DFT results

compound; symmetry; system; method; surface energy [J/m²]
BaLiN(110) surface; P4_2/mmc, No. 131; -; r²SCAN; 0.5
Cs2ZnSnS4; Fddd; (013) surface; r2SCAN+rVV10; 0.2